## BaGeS3 (P21/c)
r2SCAN+rVV10 results
net spin moment: 0.00 μB/atom

## HfInSe (P4/nmm)
DFT (PBEsol) results
calculated electronic band gap: 0.00 eV

## C12H16O2 (P21/c)
r2SCAN+rVV10 results
electric field gradient V_zz at O: -16.6 ×10²¹ V/m²
EFG asymmetry (O): 0.27
O NQCC (absolute value): 10.3 MHz
highest nuclear quadrupole resonance frequency of oxygen: 3.05 MHz

## IIn (Cmcm)
r2SCAN+rVV10 results
elastic stiffness C44: 9.9 GPa
elastic stiffness C55: 21.8 GPa
elastic stiffness C66: 10.8 GPa

## Hf2N2O (P21/m)
HSE06 hybrid DFT results
calculated E_g (direct): 2.83 eV
calculated E_g^SOC: 2.26 eV
calculated direct gap E_g,dir with spin-orbit coupling included: 2.81 eV

## alpha-As2Se3, N-for-Se substitution (N_Se), Wyckoff 4e, x = 0.13, y = 0.62, z = 0.6
HSE06 hybrid DFT results
(1+/1−) level relative to the valence band maximum: 0.62 eV
(1+/1−) level's depth below the conduction band minimum: 1.45 eV

## CaCu2Si (R3m)
r2SCAN meta-GGA results
bare plasma frequency ω_pl: 4.84 eV
r.m.s. Fermi speed: 6.26 ×10⁵ m/s
electrical resistivity times electron MFP: 14.6 ×10⁻¹⁶ Ω m²
minimum plasma frequency: 2.69 eV
largest intraband plasma frequency: 5.62 eV
resistivity–mean free path product along the best axis: 11.4 ×10⁻¹⁶ Ω m²

## Rb2Pt3S4 (Fmmm)
r2SCAN+rVV10 results
modulus of rigidity: 12.0 GPa
modulus of elasticity in tension: 32.2 GPa
Poisson's ratio: 0.34
theoretical density: 6.69 g/cm³
modulus of hydrostatic compression: 28.2 GPa
universal elastic anisotropy (A_U): 1.5

## MgTe2Zn (I-42d), biaxial ε_∥ = -0.5%, (110) plane
r2SCAN meta-GGA results
calculated E_g^dir: 2.434 eV

## CdO (Fm-3m)
r2SCAN meta-GGA results
relative total energy of the zincblende (ZB) structure: 93 meV per atom

## ZnNiPuO6 (C2/c)
r2SCAN+U results
DOS effective mass m_d* of the conduction band: 11 m_0
N_c at 300 K: 8.8e+20 per cm³
energy distance to the next-lowest conduction band with the same spin orientation: 0.00 eV
hole mass: 8.4 m_0
hole DOS effective mass: 11 m_0
effective density of states in the valence band at 300 K: 9.2e+20 per cm³

## Cl5Cu2K2 (Ima2)
r2SCAN+U+rVV10 results
transport spin polarization P_t: 2 %